DFT results

AlV2F9 (space group P-3m1, trigonal); r²SCAN+U (remark: the magnetic order is undecided); total magnetic moment: 0.00 μB per formula unit
CrAsS2 (space group C2/m, monoclinic); r²SCAN+rVV10; total magnetic moment: 0.00 μB per formula unit